Simulation summary

Calculations on ScYN2 (space group P3m1, no. 156) with PBE yield a unit cell volume (4 atoms) of 62.42 Å³.
Calculations on Ba2WVO6 (space group Fm-3m, no. 225) with PBE+U yield a unit cell volume of 559.2 Å³ and a number of atoms in the cell of 40.
Calculations on Na2Ni7O14 (space group P-1, no. 2) with r²SCAN+U yield a conventional cell volume of 267.3 Å³, a number of atoms in the cell of 23 and a volume per atom of 11.62 Å³.
Calculations on TiNiRhSn (space group I-4m2, no. 119) with r2SCAN yield a unit cell volume of 119.5 Å³, a number of atoms in the cell of 8 and a volume per atom of 14.94 Å³.
Calculations on YInGaAlSb4 (space group Pm, no. 6) with PET-OMAD-S (machine-learned potential) yield a volume of the conventional unit cell (Z = 1) of 263.9 Å³ and a volume per atom of 32.99 Å³.
Calculations on Hf2NiAl (space group Pmm2, no. 25) with optB86b-vdW yield a volume of the unit cell of 69.25 Å³ and a number of formula units Z of 1.
With r²SCAN+rVV10, we obtain for CsNa3In4Te8 (space group Pccm, no. 49) a cell volume of 1048 Å³, a number of atoms in the cell of 32 and a volume per atom of 32.76 Å³.
Calculations on Sc3GaO6 (space group R3, no. 146) with PBEsol yield a conventional cell volume (hexagonal axes, 30 atoms) of 333.2 Å³.